Simulation summary

[r2SCAN+rVV10] AuTeSe (space group P3m1, No. 156): unit cell volume (3 atoms) = 69.36 Å³
[PET-OMat-S (machine-learned potential)] InGa2AlAs4 (space group Cm, No. 8): unit cell volume = 402.3 Å³, number of atoms in the cell = 16
[r2SCAN] KLiTe (space group P4/nmm, No. 129): unit cell volume = 180.4 Å³, number of atoms in the cell = 6
[MACE-MPA-0 (machine-learned potential)] ScIrPdB2 (space group I-4m2): unit cell volume = 122.6 Å³, number of atoms in the cell = 10, volume per atom = 12.26 Å³
[HSE06] PdP2S6 (space group Pmna, No. 53): unit cell volume = 417.6 Å³, number of formula units Z = 2, volume per atom = 23.20 Å³
[r2SCAN+U] Fe2Si2O7 (space group Aea2, No. 41): unit cell volume = 649.4 Å³, number of atoms in the cell = 44, volume per atom = 14.76 Å³
[r2SCAN] LiAuCl2 (space group P2/c): unit cell volume (8 atoms) = 168.9 Å³, volume per atom = 21.11 Å³
[PBEsol] GaP (space group R-3m): unit cell volume (hexagonal axes) = 246.4 Å³, number of formula units Z = 6, volume per atom = 20.53 Å³
[r2SCAN] Ni3Zn4 (space group P6_3/m, No. 176): unit cell volume (14 atoms) = 167.3 Å³
[r2SCAN] Ir2Zn2B (space group P4/mbm): unit cell volume (Z = 2) = 133.0 Å³, volume per atom = 13.30 Å³
[PET-MAD-S 1.6 (machine-learned potential)] Cs2ClBr (space group P4/mmm): unit cell volume (4 atoms) = 183.2 Å³
[PBEsol] K2ZnSiTe4 (space group I-42m, No. 121): unit cell volume (Z = 2) = 487.6 Å³
[HSE06+D3(BJ)] Sr2H4Se3S (space group Cm, No. 8): unit cell volume = 452.3 Å³, number of atoms in the cell = 20, volume per atom = 22.62 Å³
[MACE-MPA-0 (machine-learned potential)] LaB2O4Br (space group P-1, No. 2): unit cell volume = 232.4 Å³, number of atoms in the cell = 16, volume per atom = 14.52 Å³
[HSE06] CaAlGeH (space group P3m1): unit cell volume (Z = 1) = 71.24 Å³
[r2SCAN] TiPdAu2 (space group Pmmn): unit cell volume (8 atoms) = 129.3 Å³, volume per atom = 16.16 Å³